Computed values

Compound & Symmetry & Functional & Remark & Formation energy [eV/atom] \\
\hline
AlOTi2 & P63/mmc & LDA & doubtful: it includes the strain energy of another functional's geometry & -1.72 \\
Sr2Rh3As2 & C2/m & r²SCAN & - & -0.73 \\
Cu$_2$MgY & Fm$\bar{3}$m, #225 & MS2 & doubtful: it includes the strain energy of another functional's geometry & -0.17 \\
Ag$_3$PtSbTe$_4$ & Pca2$_1$, #29 & r2SCAN+rVV10 & - & -0.15 \\
CuSiP2 & P-4m2 & revTPSS & - & -0.09 \\
Hf13Zr4C8 & P3m1 & r²SCAN & - & -0.71 \\
HfRu$_4$Y$_3$ & P4/mmm, #123 & r²SCAN & - & -0.44 \\
B$_2$NiTi & Cmcm, #63 & r²SCAN & - & -0.76 \\
Au$_3$GaLa$_2$Zn$_4$ & P$\bar{4}$m2, #115 & r²SCAN & - & -0.60 \\
GeO$_{28}$S$_8$Sr$_2$ & P2$_1$/c, #14 & r²SCAN & - & -1.65 \\
Au$_4$Rb$_5$ & P2$_1$/c, #14 & r²SCAN & - & -0.30 \\
AgCu & R$\bar{3}$m, #166 & optPBE-vdW & - & 0.12 \\
Sc2Ni4AlSi3 & P-4m2 & r²SCAN & - & -0.78 \\
La$_2$MgNPt & P4/mmm, #123 & GGA-PBEsol & - & -0.89 \\
CuK$_4$P$_2$S$_8$ & P$\bar{1}$, #2 & r2SCAN+rVV10 & - & -1.01 \\
Al$_2$Ga$_6$N$_{10}$NaTa & R3m, #160 & r²SCAN & - & -0.91 \\